| crystal | space group | system | theory | remark | result |
|---|---|---|---|---|---|
| I4/mmm WSi2 (001)/Fd-3m ZnAl2O4 (110) | - | - | r2SCAN+rVV10 | - | shortest distance across 1.66 Å; interface dipole 0.00 eV |
| NdZnB5O10 | P21/c | - | r²SCAN | - | electron density of states mass 0.77 m_e; effective density of conduction states at 300 K 1.7e+19 per cm³; distance to the next conduction band 0.56 eV; hole mass 9.9 m_e; hole density of states mass 12 m_e; effective density of valence states at 300 K 1e+21 per cm³ |
| CaZrIr2Al intermetallic | I-4m2 | (100) surface plane, 6.3 Å thick | r2SCAN+SOC | doubtful | density of states within about 0.2 eV of the Fermi level 0.522 states/eV per atom |
| Ca2Pd2Ge (calcium palladium germanide) | Fdd2 | - | r²SCAN | - | highest phonon energy 31 meV |
| Ba2CuGeSi2 | Fmmm | - | r²SCAN | - | electrons per atom (filled shells, Ba 5p) 6.0; band centre from the Fermi level (filled shells, Ba 5p) -13.65 eV; electrons per atom (filled shells, Cu 3d) 9.8; band centre from the Fermi level (filled shells, Cu 3d) -3.12 eV; electrons per atom (filled shells, Ge 4s) 1.5; band centre from the Fermi level (filled shells, Ge 4s) -8.51 eV |
| MnPtSbO6 | C2/c | - | r2SCAN+U | - | density 7.79 g/cm³ |
| RbCuMnTe2 (rubidium copper manganese telluride) | I-4m2 | +1.2% axial strain in the [001] direction | PBEsol | - | volume 27.7 Å³ per atom |
| Y2H4Se | R-3m | - | r²SCAN | - | field gradient Vzz (Y) 3.13 ×10²¹ V/m²; field gradient's asymmetry (Y) 0.00; field gradient Vzz (Se) 4.85 ×10²¹ V/m²; field gradient's asymmetry (Se) 0.00 |